Ge3N2O3 [No. 36] / MACE-MPA-0 (machine-learned potential) / cell volume V: 361.5 Å³ / number of formula units Z: 4 / volume per atom: 11.30 Å³
Ba2IBrF2 [No. 129] / r²SCAN / cell volume V (Z = 2): 331.0 Å³
LaNdAl2O6 [Imm2] / r²SCAN / cell volume V: 215.4 Å³ / number of formula units Z: 2
KBrF2 [No. 12] / r²SCAN / cell volume V (8 atoms): 179.6 Å³ / volume per atom: 22.45 Å³
Ga4N2AsSb [Pmm2] / vdW-DF / cell volume V (8 atoms): 165.1 Å³ / volume per atom: 20.64 Å³
Cd4ZnS4Se [No. 160] / LDA / cell volume V (hexagonal axes): 697.3 Å³ / number of formula units Z: 3 / volume per atom: 23.24 Å³
theta-Al2O3 [C2/m] / LDA / cell volume V (20 atoms): 184.4 Å³
high-temperature clinoenstatite (MgSiO3) / MACE-MPA-0 (machine-learned potential) / cell volume V: 447.3 Å³ / number of atoms in the cell: 40
Sr2PtAl [R3m] / PBEsol / cell volume V (hexagonal axes): 394.1 Å³ / number of atoms in the cell: 12
Pd5AuSb [No. 123] / PET-MAD-S 1.6 (machine-learned potential) / cell volume V: 119.5 Å³ / number of formula units Z: 1 / volume per atom: 17.07 Å³
LaCoN3 [No. 12] / r2SCAN+rVV10 / cell volume V: 309.4 Å³ / number of atoms in the cell: 20
Mo3Tc2Si3 [No. 72] / r²SCAN / cell volume V: 442.9 Å³ / number of formula units Z: 4
ZnSnSiO5 [No. 54] / r2SCAN+rVV10 / cell volume V: 403.8 Å³ / number of atoms in the cell: 32
TiVGe2 [No. 25] / LDA / cell volume V (Z = 1): 57.77 Å³
AuAg [R-3m] / PBE / cell volume V (hexagonal axes, 6 atoms): 107.8 Å³
In2Al2N3P [No. 8] / HISS+SOC / cell volume V: 236.0 Å³ / number of atoms in the cell: 16